Calculated properties

Q: What does rev-vdW-DF2 give for MnPdPtO6 in P-31c (no spin)?
A: The energy relative to the ferromagnetic start is 1368 meV per Mn atom.

Q: What does WC give for MnMgRb₂F₆ in Fm-3m (spin polarization neglected)?
A: The energy relative to the ferromagnetic start is 2774 meV per Mn atom.

Q: What does N12 give for Zn₂MnBa₂As₂O₂ in I4/mmm (AFM stacking of FM (110) layers) (remark: doubtful: it includes the strain energy of another functional's geometry)?
A: The energy relative to the ferromagnetic start is 32.79 meV per Mn atom.

Q: What does PBEsol give for InMnGaCl6 in P312 (no spin)?
A: The energy relative to the ferromagnetic start is 1564 meV per Mn atom.

Q: What does r2SCAN give for MnCd₃Te₄ in R3m (spin polarization neglected)?
A: The energy relative to the ferromagnetic start is 3329 meV per Mn atom.

Q: What does r2SCAN give for SnMnMg in P4/nmm (AFM stacking of FM (001) layers) (remark: doubtful: it includes the strain energy of another functional's geometry)?
A: The energy relative to the ferromagnetic start is 23.67 meV per Mn atom.

Task: estimate the LDA result for MnLaNP in P4/nmm (spin polarization neglected) (remark: doubtful: it includes the strain energy of another functional's geometry).
Answer: energy relative to the ferromagnetic start -47.96 meV per Mn atom